Task: estimate the r2SCAN+U+rVV10 result for CoS<sub>2</sub>O<sub>6</sub>F<sub>2</sub> in P-3.
Answer: conduction-band effective mass parallel to the ab plane 14 m0

Q: What does r²SCAN give for Cu<sub>2</sub>HgSiSe<sub>4</sub> in I-42m?
A: The conduction-band effective mass parallel to the ab plane is 0.077 m0 and the m<sub>e</sub>*[001] is 0.075 m0.

Task: estimate the r²SCAN result for TlPdInF6 in C2.
Answer: m<sub>e</sub>* at 2° from [101] 7.9 m0, conduction-band effective mass along the [10−1] axis 44 m0 and effective mass of electrons along the crystallographic b axis 47 m0

Q: What does r2SCAN+rVV10 give for Rb2Bi2USe6 in C2/m, #12?
A: The electron effective mass at 5° from the c axis is 18 m0, the electron mass in a direction 5° away from the perpendicular to the b–c plane is 21 m0 and the effective mass of electrons along the crystallographic b axis is 47 m0.

Task: estimate the r2SCAN+rVV10 result for HgGa<sub>2</sub>I<sub>2</sub> in R-3m.
Answer: conduction-band effective mass parallel to the ab plane 0.57 m0 and m<sub>e</sub>*[001] 0.27 m0

Q: What does r2SCAN+rVV10 give for C8H12CoN2O4S in Pmc21?
A: The effective mass of electrons along the crystallographic b axis is 16 m0 and the m<sub>e</sub>*[001] is 40 m0.

Task: estimate the r2SCAN+rVV10 result for CuCd2GaSe4 in I-42m.
Answer: conduction-band effective mass parallel to the ab plane 0.087 m0 and m<sub>e</sub>*[001] 0.091 m0

Task: estimate the r²SCAN result for Yb<sub>6</sub>NpO<sub>12</sub> in R-3.
Answer: conduction-band effective mass parallel to the ab plane 34 m0 and m<sub>e</sub>*[001] 14 m0